formula, space group, theory, remark, result
SiGe, Fmmm, DFT-PBEsol, -, unit cell volume 360.6 Å³; number of atoms in the cell 16
HgS (mercury sulfide), "P6₃/m, No. 176", r²SCAN+rVV10, -, unit cell volume (12 atoms) 368.3 Å³; volume per atom 30.69 Å³
Ga₂Pd₂La, "P4/nmm, No. 129", DFT-r2SCAN, -, unit cell volume (10 atoms) 196.1 Å³
K₂WO₄ (dipotassium tungstate), "C2/m, No. 12", rVV10, -, volume of the unit cell (28 atoms) 510.2 Å³; volume per atom 18.22 Å³
Co₃Mo₂, "R3̄m, No. 166", DFT-r2SCAN, -, cell volume V (hexagonal axes) 195.8 Å³; number of formula units Z 3; volume per atom 13.05 Å³
NbS, I41md, DFT-r2SCAN, -, volume of the unit cell (8 atoms) 125.0 Å³
Zn₂Be₂TeSe₃, "C2, No. 5", PET-MAD-S 1.6 (machine-learned potential), -, unit cell volume 337.3 Å³; number of formula units Z 2
Al₄Ge₃, "P4̄m2, No. 115", DFT-r2SCAN, -, volume of the conventional unit cell (77 atoms) 1477 Å³; volume per atom 19.18 Å³
Ga₃AlSe₄Te₂, "Cm, No. 8", PET-MAD-S 1.6+D3(BJ) (machine-learned potential), -, unit cell volume 539.6 Å³; number of atoms in the cell 20
Al₅Co₄Fe, "P4/mmm, No. 123", DFT-r2SCAN, -, volume of the conventional unit cell (10 atoms) 113.1 Å³
BeNaAs, "P6₃/mmc, No. 194", r²SCAN+rVV10, -, unit cell volume 110.6 Å³; number of formula units Z 2
GaMgAt₅, "P1̄, No. 2", r²SCAN+rVV10, -, conventional cell volume 1709 Å³; number of formula units Z 6
Sc₄SeS₂, "Cmcm, No. 63", DFT-r2SCAN, -, cell volume 536.8 Å³; number of formula units Z 4
BiBr3, C2/m, PET-OMat-S+D3(BJ) (machine-learned potential), -, unit cell volume (Z = 4) 566.4 Å³; volume per atom 35.40 Å³
CuRbO₂, "Cmcm, No. 63", r²SCAN+U, -, unit cell volume 310.6 Å³; number of formula units Z 4; volume per atom 19.41 Å³
NbSn3S2Se6, P2/m, r²SCAN+rVV10, -, conventional cell volume (12 atoms) 299.7 Å³; volume per atom 24.98 Å³
MgPbBaN₆Ge₆O₆, "R3, No. 146", DFT-HSE06, -, cell volume (hexagonal axes) 1019 Å³; number of formula units Z 3
NbSiC2, P63mc, DFT-PBE, -, unit cell volume (8 atoms) 99.21 Å³
Ir₂GeSi, "P4/nmm, No. 129", mBEEF, -, unit-cell volume 111.9 Å³; number of formula units Z 2
triclinic silver dimolybdate, -, BLYP, it relaxed far from the starting structure, conventional cell volume (Z = 2) 347.8 Å³
Ni₂Ge (dinickel germanide), "P6₃/mmc, No. 194", DFT-r2SCAN, -, cell volume V (6 atoms) 69.08 Å³
Bi(TeO3)I, P21/c, r²SCAN+D4, -, volume of the unit cell 506.6 Å³; number of atoms in the cell 24; volume per atom 21.11 Å³
CuAu-ordered InGaP2, P-4m2, DFT-PBEsol, -, volume of the unit cell 90.53 Å³; number of formula units Z 1
C14 Os₂Y, -, r²SCANh, -, unit cell volume (12 atoms) 213.2 Å³
CoCr₂Ge, "F4̄3m, No. 216", DFT-PBEsol, doubtful, volume of the conventional unit cell (Z = 4) 184.6 Å³
Al₃P₃N₈, "P4₃32, No. 212", DFT-HSE06, -, volume of the conventional unit cell (56 atoms) 459.2 Å³; volume per atom 8.200 Å³
Sn₆Ru₅Fe, "C2/m, No. 12", BEEF-vdW, -, unit cell volume 483.5 Å³; number of formula units Z 2
Tl2Au2Se3S, Amm2, PET-OMat-S (machine-learned potential), -, unit cell volume 448.7 Å³; number of formula units Z 2
CaBe2Ge2-type Ni₂NdAs₂, -, DFT-PBEsol, -, cell volume (Z = 2) 161.2 Å³
PdCsO₆I, "P312, No. 149", MACE-MPA-0 (machine-learned potential), -, cell volume 166.2 Å³; number of atoms in the cell 9; volume per atom 18.47 Å³
SrZrN2, R-3m, rev-vdW-DF2, -, "unit cell volume (hexagonal axes, Z = 3) 173.9 Å³; volume per atom 14.49 Å³"
SnCaN₂, "Pna2₁, No. 33", r²SCAN+rVV10, -, volume of the conventional unit cell (Z = 4) 260.8 Å³